| Crystal | Space group | System | Theory | Result |
|---|---|---|---|---|
| GeCl3F3Si | C2/m | at 3 GPa | r²SCAN+D3(BJ) | calculated minimum direct band gap 5.368 eV |
| Y3O4Br | Cmcm | Mg on Y's site, site 4c at 0 0.38 0.25 | r²SCAN with HSE06 band edges | (0/-) CTL above the VBM 1.14 eV; (0/-) CTL below the CBM 4.64 eV |
| zinc-blende Si0.5Ge0.5 | No. 216 | H_i-B_Ge associate, ordered alloy phase | r2SCAN meta-GGA | metastable (-/2-) CTL above the VBM 0.65 eV |
| ordered TlI0.5Cl0.5 | No. 38 | - | rVV10 | lowest q = 0 optical phonon frequency ν_opt (minus sign if imaginary) 12.30 cm⁻¹ |